Simulation summary

When MgSe (P42/mnm) (+1.6% biaxial strain in the (100) plane, other dimensions held) is calculated with GAM, the lowest optical phonon at the zone centre (negative if imaginary) is 58.94 cm⁻¹, the mean electronic relative permittivity is 4.365 and the long-wavelength refractive index (mean over directions) is 2.089. Experimentally, unstrained MgSe (phase not stated) has a refractive index of 2.44 (at 589 nm). Experimentally, unstrained MgSe (rock salt, Fm-3m) has an electronic permittivity of 5.9.

When the vacancy-beryllium pair (v_In–Be_In) in cubic InP (F-43m, No. 216) is calculated with HSE06 (remark: Be_In–v_In can rearrange into a lower defect; shallow levels aren't counted), the lowest stable charge is -3 e.

When V6FeAl (Pm-3, No. 200) is calculated with r²SCAN, the unscreened plasma energy of free electrons is 2.88 eV, the lowest plasmon is 20.16 eV, the plasmonic quality −ε1/ε2 at 633 nm is 0.30, the sunlight absorbed by an opaque piece is 33 %, the daylight through a 10 nm film is 16 % and the mean interband ε2 from 800 to 2500 nm is 73.

We ran r²SCAN on YCu2Ge2 (I4/mmm, No. 139) and found that its resistivity at 300 K (a) is 13 μΩ cm and its resistivity at 300 K (c) is 15 μΩ cm.